First-principles data

* RbMnZnAs₂ (space group I4̄m2), pair: Mn Zn: PET-OMATPES, in a cluster expansion on structures that the potential relaxed and DFT didn't order–disorder temperature TOD from a cluster expansion (CE) of ML-potential energies 540 K, temperature for complete loss of chemical long-range order from an MLIP cluster expansion (CE) 590 K, cluster-expansion antisite content at 1000 K based on a machine-learning force field 50 %, cluster-expansion ordering energy based on a machine-learned interatomic potential 18 meV/atom
* Mg2InPN4 (space group Pmn21), Fe on Mg's site: HSE trap level Et − Ev (+/0) 1.65 eV, trap depth Ec − Et (+/0) 1.57 eV
* Sr₃BeN₂O (space group P4/mmm): PET-OMAD-S (machine-learned potential) (remark: without LO-TO splitting) maximum zone-center phonon frequency (no LO-TO splitting) 1206 cm-1
* Fe₂IrPt (space group I4/mmm): r²SCAN unscreened Drude ħω_p 4.72 eV, minimum Drude plasma frequency over polarization directions 3.70 eV, lowest plasmon energy ħω_pl 20.08 eV, absorptance averaged over the solar spectrum in the opaque limit 36 %, VLT (10 nm film) 8 %, width of the hyperbolic frequency range 0.07 eV
* Bi3AsS3 (space group P21/m): r2SCAN+rVV10 m*e (∥ layers) 0.13 m₀, m*_DOS (electrons) 0.27 m₀, Nc at 300 K 3.5e+18 per cm³, gap to the next-higher conduction band 0.21 eV, valence-band hole effective mass 0.17 m₀, effective mass of holes within the layers 0.12 m₀
* full-Heusler Ni₂VSn: rev-vdW-DF2 (remark: in its own antiferromagnetic order) magnetic moment 0.00 μB/atom
* wurtzite AlN (space group P63mc), electrons: HSE06+SOC Seebeck coefficient S at T = 300 K and doping concentration 1e+18 cm⁻³ -341 μV/K, Seebeck coefficient S at T = 300 K and doping concentration 1e+19 cm⁻³ -158 μV/K, Seebeck coefficient S at T = 300 K and doping concentration 1e+20 cm⁻³ -43 μV/K
* 10H-carborundum (space group P3m1), lithium interstitial defect (Liᵢ): r2SCAN with HSE06 band edges trap level Et − Ev (+/0) 2.84 eV, trap depth Ec − Et (+/0) 0.06 eV
* FeGa₅ (space group I4/mcm): r²SCAN magnetization 0.20 T, spin polarization at the Fermi level -36 %
* BaCuSeF (space group P4/nmm): HSE enthalpy of formation -2.23 eV/atom
* Ba₇SrTi₈O₂₄ (space group I4mm), electron transport: r2SCAN+SOC Seebeck coefficient S at T = 600 K and doping concentration 1e+18 cm⁻³ -626 μV/K, Seebeck coefficient S at T = 600 K and doping concentration 1e+19 cm⁻³ -428 μV/K, Seebeck coefficient S at T = 600 K and doping concentration 1e+20 cm⁻³ -236 μV/K, Seebeck coefficient S at T = 600 K and doping concentration 1e+21 cm⁻³ -68 μV/K
* Ca₂Si₉B₃₆C (space group Cm), 300 K: r²SCAN (remark: metallic, and in good metals electrons carry most of the heat; the lattice part leaves out scattering by electrons, so may be too high) κL along a 34 W/mK, lattice thermal conductivity along the b axis 27 W/mK, lattice thermal conductivity along [001] 34 W/mK
* Nb2Sn (space group P63/mmc): r²SCAN calculated energy gap 0.00 eV
* fresnoite-type barium titanium germanate (space group P4bm): r²SCAN (remark: signs depend on the cell's orientation) ionic Pockels coefficient r51 4.73 pm/V, ionic Pockels coefficient r13 1.62 pm/V, ionic Pockels coefficient r33 -0.25 pm/V
* a-Si₄N₂O₅, silicon-site boron (B_Si), site average: HSE (remark: this method failed its lab check in oxides; a learned potential made the glass; HSE06 spreads holes too much in silica; the carrier often lies away from the defect) trap level Et − Ev (0/−) 1.61 eV, trap depth Ec − Et (0/−) 3.85 eV
* Ta₃S₅ (space group P1), (11̄3) slab, 2 S (out of 5 S) termination above 5 Ta and, on the other side, 3 S (out of 5 S) termination above TaS₅, pattern: 1 of 2 that end so: r²SCAN average surface energy 1.05 J m⁻², azimuthally averaged mean surface stress (tensile > 0) 1.1 N/m